{"compound": "Al3ZnPd4La2", "space_group": "C222, no. 21", "system": "Ba-on-La substitution, 1 of 8 replaced", "method": "PET-OMAD-S (machine-learned potential)", "substitution energy [eV]": 0.96}
{"compound": "TlRbK2Cl4", "space_group": "P2/m", "method": "HSE", "mean atomic volume [Å³/atom]": 33.8}
{"compound": "AlAuPt2", "space_group": "P4/mmm, no. 123", "method": "r²SCAN", "mean Pt Bader volume [Å^3]": 18.9, "mean Au Bader volume [Å^3]": 17.4, "mean Al Bader volume [Å^3]": 5.9}
{"compound": "GeTe2O6", "space_group": "P21/c, no. 14", "system": "Al-on-Ge substitution", "method": "r2SCAN with HSE06 band edges", "ZPL (e⁻ capture at q = 0) [eV]": 4.07, "Franck–Condon relaxation energy on electron trapping by the 0 charge state [eV]": 1.24, "mean phonon energy ħω for electron capture at q = 0 [meV]": 63, "lower bound on the electron–phonon coupling strength (Huang–Rhys S) for electron capture at defect charge 0": 19.5, "classical barrier for electron capture by multiphonon emission at a center of charge 0 [eV]": 1.62, "emission maximum assuming radiative electron capture by a center of charge 0 [eV]": 2.83}
{"compound": "Mo2ScLiO8", "space_group": "P-3m1, no. 164", "method": "r2SCAN shifted to the HSE06 gap", "refractive index extrapolated to infinite wavelength": 1.99, "high-frequency relative permittivity": 3.94, "n(589 nm)": 2.04, "double refraction at long wavelengths": 0.035, "refractive-index anisotropy at 589 nm": 0.034, "Abbe no.": 28}
{"compound": "bixbyite In2O3", "system": "pair made of the O self-interstitial and a Hf-on-In substitution", "method": "HSE", "remark": "shallow levels aren't counted", "highest thermodynamically stable charge state [e]": 2, "lowest stable q [e]": -1}
{"compound": "CoNiSi", "space_group": "C2/m", "system": "no spin", "method": "r²SCAN", "mean atomic volume [Å³/atom]": 10.4}
{"compound": "La6As2P3Se", "space_group": "C2/m, no. 12", "method": "r2SCAN+rVV10", "absorption cross section per unit volume of a small sphere in water from 400 to 700 nm [μm²/μm³]": 9.9, "absorption cross section per unit volume of a small sphere in water from 700 to 1350 nm [μm²/μm³]": 2.9}
{"compound": "Zn4SnSe5", "space_group": "I-4, no. 82", "method": "GGA-PBEsol", "mean atomic volume [Å³/atom]": 24.7}
{"compound": "In3LaY4O12", "space_group": "P-1, no. 2", "method": "GGA-PBEsol", "electron effective mass [m_e]": 0.42}
{"compound": "La2Ag6Al9", "space_group": "P6/mmm", "method": "r²SCAN", "lanthanum 5d occupation number per atom": 2.3, "occupied La 5d band center relative to the Fermi level [eV]": -2.36, "lanthanum 4f occupation number per atom": 0.1, "occupied La 4f band center relative to the Fermi level [eV]": -1.97, "silver 4d occupation number per atom": 9.7, "occupied Ag 4d band center relative to the Fermi level [eV]": -5.75}
{"compound": "MoMg2Se3", "space_group": "P1, no. 1", "method": "r2SCAN+rVV10", "crystal density [g/cm³]": 5.19, "energy above the convex hull of competing phases [meV atom⁻¹]": 31, "atomisation energy per atom [eV atom⁻¹]": 4.10}